Computed values

| Crystal | Space group | Functional | Result |
|---|---|---|---|
| rhombohedral CeHgN2 | R-3m | r2SCAN | volume 18.3 Å³ per atom |
| hexagonal NaCaP | P-62m | PBE | formation energy -0.81 eV per atom |